hexagonal PdTe(10-10) deposited on cubic ZnSe(110) / r2SCAN+rVV10 / smallest cross-interface atomic separation: 2.72 Å / interface dipole: -0.218 eV
cubic TiW(100) [bcc (100)] deposited on tetragonal BaTiO3(100) / r2SCAN+rVV10 / smallest cross-interface atomic separation: 1.91 Å / interface dipole: -0.52 eV
cubic NiSi2(111) deposited on cubic Sc2O3(110) / r2SCAN+rVV10 / smallest cross-interface atomic separation: 1.70 Å / interface dipole: 2.22 eV
tetragonal VNi3(112) deposited on triclinic Te3SeO8(001) / r2SCAN+rVV10 / smallest cross-interface atomic separation: 1.74 Å / interface dipole: 0.29 eV
hexagonal Cr2AlC(0001) deposited on tetragonal Si3Ge(110) [diamond structure (100)] / r2SCAN+rVV10 / smallest cross-interface atomic separation: 2.29 Å / interface dipole: 0.12 eV
cubic Nb(110) deposited on tetragonal InGaP2(100) [zincblende (110)] / r2SCAN+rVV10 / smallest cross-interface atomic separation: 2.39 Å / interface dipole: 0.19 eV
tetragonal FePd(001) deposited on orthorhombic FeP2(101) / r2SCAN+rVV10 / smallest cross-interface atomic separation: 2.30 Å / interface dipole: -0.70 eV
monoclinic TaSb2(10-1) deposited on orthorhombic SrIn2O4(100) / r2SCAN+rVV10 / smallest cross-interface atomic separation: 1.82 Å / interface dipole: 0.11 eV
Pnnm FeAs2(101) on P4/nmm AgLaOS(001) / r2SCAN+rVV10 / smallest cross-interface atomic separation: 2.51 Å
Fm-3m Ag(100) on I-43m Ca4Al6O13(100) / r2SCAN+rVV10 / smallest cross-interface atomic separation: 2.32 Å / interface dipole: 2.19 eV
orthorhombic Gd3NbO7(100) deposited on cubic ZnTe(110) / r2SCAN+rVV10 / smallest cross-interface atomic separation: 1.94 Å
Fd-3m NdPt2(111) on P63/mmc BN(0001) / r2SCAN+rVV10 / smallest cross-interface atomic separation: 2.24 Å / interface dipole: 1.16 eV
tetragonal AgLaOS(001) deposited on monoclinic As2Te3(100) / r2SCAN+rVV10 / smallest cross-interface atomic separation: 2.74 Å / interface dipole: -0.11 eV
cubic VRh3(100) deposited on tetragonal ZrO2(001) / r2SCAN+rVV10 / smallest cross-interface atomic separation: 1.84 Å / interface dipole: 0.231 eV
cubic Al(111) deposited on tetragonal AgAlTe2(110) / r2SCAN+rVV10 / smallest cross-interface atomic separation: 2.62 Å / interface dipole: -0.49 eV
hexagonal Ti2AlC(0001) deposited on cubic SrTiO3(100) / r2SCAN+rVV10 / smallest cross-interface atomic separation: 2.03 Å / interface dipole: 0.866 eV